Simulation summary

Task: estimate the r²SCAN result for Zr5Ti [Amm2].
Answer: average Bader volume per Zr atom 23.3 Å3 and average Bader volume per Ti atom 18.2 Å3

Q: What does r²SCAN give for MgRh5 [Cmmm]?
A: The nearest-neighbour spacing d(Rh–Rh) is 2.65 Å and the Mg–Rh nearest-neighbor distance is 2.69 Å.

Task: estimate the r2SCAN+rVV10 result for Nb₃Sr₄O₁₀(001) surface [P2₁/c].
Answer: specific surface energy 0.9 J m⁻²

Q: What does HSE give for interstitial Ru in amorphous HfO2 (mean over sites) (remark: this method missed its lab check; a learned potential made the glass)?
A: The vertical charge transition level above the VBM, charge +4 to +3 is 2.44 eV, the vertical (Franck–Condon) +4 → +3 transition level below the CBM is 3.18 eV, the vertical charge transition level above the VBM, charge +3 to +4 is 0.26 eV, the vertical (Franck–Condon) +3 → +4 transition level below the CBM is 5.36 eV, the vertical charge transition level above the VBM, charge +3 to +2 is 3.02 eV and the vertical (Franck–Condon) +3 → +2 transition level below the CBM is 2.59 eV.

Q: What does DD-RSH-CAM give for F_Te in Y₂Te₃ [R3̄m] (6c site (0, 0, 0.22)) (remark: further charges may be stable)?
A: The E(+/0) - E_VBM is 1.63 eV and the E_CBM - E(+/0) is 0.04 eV.

Q: What does HSE06 + spin-orbit coupling give for electron carriers in BiTeI [P3m1]?
A: The maximum S²σ/τ at 300 K is 2.7 ×10¹⁰ W/(m K² s), the maximum S²σ/τ at 600 K is 8.1 ×10¹⁰ W/(m K² s) and the maximum S²σ/τ at 900 K is 15 ×10¹⁰ W/(m K² s).

Q: What does r²SCAN give for BeYKF₆ [P2₁/m] (remark: without LO-TO splitting)?
A: The top zone-centre optical mode is 858 1/cm.

Task: estimate the r²SCAN result for Sn₁₃Ni₄Yb₇ [P4/m].
Answer: plasma frequency ωp 2.32 eV, square root of the mean-square Fermi velocity 2.59 ×10⁵ m/s, resistivity–mean free path product (ρλ) 26.5 ×10⁻¹⁶ Ω m², lowest free-carrier plasma energy 1.72 eV, maximum Drude plasma frequency 3.20 eV and ρ × λ (best axis) 15.1 ×10⁻¹⁶ Ω m²

Task: estimate the r2SCAN + spin-orbit coupling result for Al₄CdAs₄Se [R3m].
Answer: relaxation-time-normalized electrical conductivity of the undoped crystal parallel to the a axis at 900 K 9.7e-05 ×10¹⁸ per Ω m s and ratio of c-axis electrical conductivity to relaxation time at 900 K without doping 4.3e-05 ×10¹⁸ per Ω m s

Task: estimate the rMS-RPBEl result for wolframite-type MoNiO₄ [P2/c] (uniaxial [100] strain of +2.4%) (remark: not the ground state).
Answer: magnetic moment per atom 0.3 μB per atom

Q: What does r2SCAN shifted to the HSE06 gap give for Na2CuHgF8 [P-1]?
A: The calculated E_onset − Eg is 0.47 eV, the direct optical absorption onset E_onset at 10 μm⁻¹ is 2.75 eV, the coefficient of direct absorption for 589 nm light is 0.00 per μm and the ideal solar cell efficiency for a 0.5 μm thick absorber with direct absorption only is 2.8 %.

Task: estimate the AM05 result for PdRuSb [F4̄3m].
Answer: near-Fermi-level density of states (DOS, window half-width ≈ 0.2 eV) 0.549 states/eV per atom and average electron speed at the Fermi level 5.440 10⁵ m/s

Task: estimate the r2SCAN+U result for FeNi₂Na₂O₆ [C2/m].
Answer: atomic volume 11 Å3/atom

Q: What does r²SCAN give for a chemically disordered alloy of (BaₓCa₁₋ₓ)₂CuO₃ (x = 0.25) [Immm]?
A: The ΔH_mix is 50.1 meV/atom, the interaction parameter Ω is 0.802 eV per shared site, the total spin moment per atom is 0.00 μB per atom, the mass density is 4.89 g/cm³ and the excess volume relative to Vegard's law is 1.0 %.

Task: estimate the GGA-PBEsol result for Zr2PdMn3Al2 [P3m1] (-0.8% biaxial strain in the (10-10) plane).
Answer: magnetic moment per atom 0.9 μB per atom

Q: What does r²SCAN give for Sn₂InPd₈ [C2/m]?
A: The average interband dielectric loss factor ε″ over the 800–2500 nm band is 27.